First-principles data

orthorhombic AlYO3 (Pnma) by a learned potential, quasi-harmonic to first order, on a structure that the potential relaxed and DFT didn't -> direction-averaged linear CTE at room temperature (MLIP) 6.5 10⁻⁶/K, average linear CTE (300–1000 K, MLIP) 8.3 10⁻⁶/K, average Grüneisen parameter at room temperature from a machine-learning potential 1.39, αV KT (300 K, ML potential) 4.06 MPa/K, lattice thermal expansion coefficient (1/a)(da/dT) at room temperature with an ML potential 2.7 10⁻⁶/K, coefficient of thermal expansion in the b direction at room temperature calculated with a machine learning interatomic potential 8.0 10⁻⁶/K; vs observed: linear thermal expansion coefficient 9 10⁻⁶/K (perovskite, single crystal)
hexagonal AlCo4Y (P-6m2) by r2SCAN -> width of the hyperbolic frequency range 0.00 eV, avg. Im ε_inter for λ from 800 to 2500 nm 51
orthorhombic CdAmCsPo3 (Cmcm) by r2SCAN+rVV10 -> E_form -0.9 eV atom⁻¹
monolayer Bi2Se3 stacked on monolayer ZrSeS by r2SCAN+rVV10 -> interfacial binding energy (Eb) 13.3 meV Å⁻², interlayer spacing 3.37 Å
tetragonal AlCo4Y2Ge3 (P-4m2) by r2SCAN -> log-log slope of magnetic moment versus volume 5.60, incompressibility K 115 GPa
orthorhombic Mo3TaCN (Imm2) by r2SCAN+SOC -> DOS within ~0.2 eV of EF 0.366 states/eV per atom
Ti2VO5(OH) (P21/c) by r2SCAN+U -> me*[010] 3.0 m_e, electron mass 2° off the c-axis 11 m_e, electron mass in a direction 2° away from the perpendicular to the b–c plane 22 m_e
trigonal Sc2LuS3 (P-3m1) by PET-OMat-S (machine-learned potential) -> bulk modulus B0 99 GPa
monoclinic ScHO (P2_1/c) by HSE06 -> theoretical direct gap Eg^dir 4.81 eV
trigonal Ca2SF2 (P-3m1), +1.5% shear strain between [0001] and [1-100] by PET-OMat-S (machine-learned potential) (remark: without LO-TO splitting) -> highest Γ-point phonon frequency 319 cm-1
Sr4As2N (I4/mmm) by r2SCAN+rVV10 -> lightness (L*) 50, color coordinate a* -1, CIELAB b* -12, CIELAB chroma 12
Hf18.18Si18.18N18.18O45.45 glass, substitutional Pb on the Hf site by HSE06 (remark: this method failed its lab check in oxides; a learned potential made the glass) -> standard deviation over sites of the 0/-1 transition level above the valence band edge 0.37 eV, standard deviation over sites of the -1/-2 transition level above the valence band edge 0.39 eV, standard deviation over sites of the 0/-2 transition level above the valence band edge 0.30 eV
monoclinic Y3La2CaTe6 (C2/m) by r2SCAN+rVV10 -> electronic density of states N(EF) with SO coupling 0.56 per eV per atom
sylvanite AuAgTe4(010) surface, outermost layer Ag, subsurface 2 Te by r2SCAN+rVV10 -> mean in-plane tensile surface stress 0.0 N/m
monoclinic SnZnCu2Se3S (Cm) by r2SCAN + spin-orbit coupling (remark: The undoped crystal's own electrons and holes change the coefficient by 10 μV/K or more up to 10¹⁹ per cm³ at 300 K, up to 10²⁰ at 600 K and up to 10²⁰ at 900 K, and the second set's often at heavier doping and lower temperature too. Those values, of which some even have their sign reversed, hang on the gap, and on giving electrons and holes the same relaxation time. r2SCAN usually makes a gap too narrow. HSE06 gives these bands a gap of 0.68 eV) -> 300 K intrinsic carrier concentration 8.6e+17 cm⁻³, 600 K intrinsic carrier concentration 5.7e+18 cm⁻³, 900 K intrinsic carrier concentration 2.1e+19 cm⁻³
cubic Cd3HgS4 (P-43m), substitutional Li on the Hg site, in the growth that favours it most by r2SCAN+rVV10 with HSE06 band edges -> formation energy E_f of the defect with charge +1 for a Fermi level at the top of the valence band 1.08 eV, formation energy E_f of the defect with charge 0 for a Fermi level at the top of the valence band 1.15 eV, formation energy E_f of the defect with charge -1 for a Fermi level at the top of the valence band 1.23 eV
NaWO2(PO4) (P21/c) by r2SCAN -> cohesive energy including spin-orbit coupling 5.61 eV atom⁻¹
K2CaSn2S4 (C2/m), +2.4% biaxial strain in the (100) plane by r2SCAN -> volume 31 Å³ per atom
LaMgPd2Ga (I-4m2) by r2SCAN -> average Bader charge of La 1.57 e, average Bader charge of Mg 1.52 e, average Bader charge of Pd -1.47 e, average Bader charge of Ga -0.14 e
orthorhombic Cu2K4AsSb (Amm2), -3% uniaxial strain along [100] by PBEsol -> volume 29 Å³ per atom
zinc-blende BN, +1.5% shear strain between [110] and [001] by GFN1-xTB (tight binding) -> frequency of the lowest Γ-point optical mode (negative values denote imaginary frequencies) 990.1 cm-1
tetragonal Ga2MgGeN4 (I-42m) by r2SCAN -> minimum Ge–N interatomic distance 1.87 Å, minimum Ga–N interatomic distance 1.96 Å, minimum Mg–N interatomic distance 2.06 Å
orthorhombic Ru2NiLa2 (Immm) by r2SCAN -> average Bader charge of La 1.26 e, average Bader charge of Ni -0.60 e, average Bader charge of Ru -0.96 e
orthorhombic Ba3Na4P4 (Immm) by r2SCAN+rVV10 -> energy above the convex hull 0.0 meV atom⁻¹, cohesive energy per atom 3.22 eV atom⁻¹, crystal density 3.69 g/cm³